First-principles data

With HSE06, we obtain for GaTi4C2P [P-6m2] an energy of formation of -1.02 eV per atom. With r2SCAN, we obtain for HfTi4Ir5 [P4/mmm] an energy of formation of -0.94 eV per atom. Calculations on Ni3Pt4RuSi4 [Pm] with SevenNet-0 (machine-learned potential) yield an energy of formation of -0.64 eV per atom. With r2SCAN, we obtain for L12 Pt3Cr [Pm-3m] an energy of formation of -0.34 eV per atom. With r2SCANh, we obtain for WTa6La8SiO32 [P1] an energy of formation of -3.44 eV per atom. With r2SCAN+rVV10, we obtain for BeK2I4 [P21/m] an energy of formation of -1.26 eV per atom. With MACE-MPA-0 (machine-learned potential), we obtain for AuCsS [Cmcm] (remark: doubtful: it relaxed to a cell whose proportions differ from the given one's by over 8%) an energy of formation of -0.80 eV per atom. With r2SCAN+rVV10, we obtain for CeNa2Br6 [R-3] an energy of formation of -1.77 eV per atom. Calculations on V3Co [Fm-3m] with r2SCAN yield an energy of formation of -0.07 eV per atom. With r2SCAN, we obtain for Pa3AcO8 [R-3m] an energy of formation of -3.88 eV per atom. With r2SCAN+U+rVV10, we obtain for Ti2LiBr8 [C2/m] an energy of formation of -1.29 eV per atom. Calculations on CrSiO3 [C2/c] with r2SCAN+U yield an energy of formation of -2.55 eV per atom. Calculations on AlMn4Ti5 [P4/mmm] with r2SCAN yield an energy of formation of -0.20 eV per atom. Calculations on Bi2In3Sr [C2/m] with r2SCAN+rVV10 yield an energy of formation of -0.33 eV per atom. Calculations on CdAg2SiO4 [I-4] with HSE06 yield an energy of formation of -1.34 eV per atom. Calculations on NaGaTe2 [I4/mcm] with r2SCAN+rVV10 yield an energy of formation of -0.71 eV per atom. With r2SCAN, we obtain for α-Sr3P2O8 an energy of formation of -3.17 eV per atom. Experimentally, it has a formation enthalpy of -987.3 kcal/mol, or -3.293 eV/atom (298 K). With r2SCAN+rVV10, we obtain for Ru3MgSb3 [P1] an energy of formation of -0.19 eV per atom. Calculations on Ta4Mn4La5Sr3O24 [P1] with r2SCAN yield an energy of formation of -3.17 eV per atom. With r2SCAN+rVV10, we obtain for Ga5Al3Sr2S14 [P1] an energy of formation of -1.30 eV per atom. Calculations on ErPd2Si [Pnma] with r2SCAN yield an energy of formation of -1.03 eV per atom. Calculations on ErSm2Rb3Te6 [C2/m] with r2SCAN+rVV10 yield an energy of formation of -1.66 eV per atom. With r2SCAN, we obtain for Zn9Ag2Y [R-3m] an energy of formation of -0.18 eV per atom. Calculations on Cu4Lu3YC4 [Cmmm] with r2SCAN+D3(BJ) yield an energy of formation of -0.31 eV per atom.